DFT (PBEsol) run on MnNi7 [Im-3m] finished: lowest optical phonon at the zone centre (negative if imaginary) = -96.28 cm⁻¹
HSEsol run on CuSi [#71] finished: density of states within about 0.2 eV of the Fermi level = 0.195 states/eV per atom, mean Fermi velocity = 10.10 10⁵ m/s
r2SCAN with HSE06 band edges run on LiBeP [#129], substitutional sulfur impurity at the phosphorus site (S_P), in the growth that favours it most finished: formation energy with Fermi level in mid gap = 0.93 eV
r2SCAN with HSE06 band edges run on CaGa2S4 [Fddd], Ga on S's site, site 32h at 0.0 0.34 0.5, in the growth that favours it most (remark: further charges may be stable) finished: formation energy with Fermi level at valence band top (charge +3) = -1.66 eV, formation energy with Fermi level at valence band top (charge +2) = -0.43 eV, formation energy with Fermi level at valence band top (charge +1) = 0.84 eV, formation energy with Fermi level at valence band top (charge 0) = 3.59 eV, formation energy with Fermi level at valence band top (charge -1) = 5.93 eV, formation energy with Fermi level at valence band top (charge -2) = 8.83 eV
vdW-DF-cx run on Sr2AsBr [#166], +2.4% biaxial strain in the (0001) plane finished: volume = 33 Å³ per atom
r2SCAN meta-GGA run on Ba2ZnGa3 [#69] finished: interband ε2 (0.5 eV) = 31, interband ε2 (0.75 eV) = 32, interband ε2 (1 eV) = 32, interband ε2 (1.25 eV) = 22, interband ε2 (1.5 eV) = 17, interband ε2 (2 eV) = 6.5
r2SCAN meta-GGA run on Ca2VN3 [#15] finished: density = 3.43 g/cm³, energy above competing phases = -144 meV/atom, cohesive energy = 5.28 eV/atom
r2SCAN with spin–orbit coupling run on ZnIn3AsTe4 [#1] (remark: The undoped crystal's own electrons and holes change the coefficient by 10 μV/K or more up to 10¹⁸ per cm³ at 900 K, and the second set's often at heavier doping and lower temperature too. Those values hang on the gap, and on giving electrons and holes the same relaxation time. r2SCAN usually makes a gap too narrow. HSE06 gives these bands a gap of 1.20 eV) finished: undoped Seebeck coefficient (best conducting, 600 K) = -489 μV/K, undoped Seebeck coefficient (best conducting, 900 K) = -350 μV/K, undoped Seebeck coefficient (second, 600 K) = -516 μV/K, undoped Seebeck coefficient (second, 900 K) = -300 μV/K, undoped Seebeck coefficient (third, 600 K) = -458 μV/K, undoped Seebeck coefficient (third, 900 K) = -267 μV/K
r2SCAN meta-GGA run on Sc8CAs3S3 [#166] finished: shear modulus = 61.4 GPa, Young's modulus = 149 GPa, Poisson ratio = 0.22, density = 3.93 g/cm³, hydrostatic bulk modulus = 87.8 GPa, universal anisotropy index = 0.32
r2SCAN+rVV10 run on paraelectric LiNbO3 [R-3c] finished: density = 4.65 g/cm³, energy above competing phases = 34 meV/atom, cohesive energy = 6.17 eV/atom; vs experiment: LiNbO3 (R3c): density = 4.64 g/cm³ (298 K)
PET-MAD-S 1.6 (machine-learned potential) run on TiTaWAl [Pmmm] finished: lowest optical phonon at the zone centre (negative if imaginary) = 106.3 cm⁻¹
GW (G0W0@r2SCAN) run on Ba3IrO6 [#12] finished: computed band gap = 1.8 eV
r2SCAN+D3(BJ)-ATM+SOC run on Cs2CaCl2I2 [#139], +1.5% uniaxial strain along [100] finished: volume = 41 Å³ per atom
r2SCAN with spin–orbit coupling run on NaHg2IO6 [#148] finished: r2SCAN gap with the coupling = 0.98 eV
r2SCAN+rVV10 run on Im-3m molybdenum(110) on top of Cmcm scandium monosilicide (111) finished: work of separation = 4.22 J/m², shortest distance across = 2.53 Å, contact potential = 0.616 eV
r2SCAN meta-GGA run on Ta3Ti on amorphous Al2O3 (remark: a learned potential made the glass) finished: work function of the parted electrode = 3.649 eV, unrelaxed work of separation = 3.473 J/m²